* orthorhombic Fe3O4 (Imma): G0W0@HSE06 CBM spin splitting ΔE_CBM (G₀W₀/HSE06) 0.98 eV, exchange splitting of the valence band maximum from G0W0 on top of HSE06 1.85 eV